DFT results

Formula; Space group; Functional; Elastic constant C11 [GPa]; Elastic constant C12 [GPa]; Elastic constant C13 [GPa]; Elastic constant C22 [GPa]; Elastic constant C23 [GPa]; Elastic constant C33 [GPa]
Ba2AlSi; Amm2; r2SCAN meta-GGA; 72.0; 14.5; 12.2; 57.3; 20.4; 40.2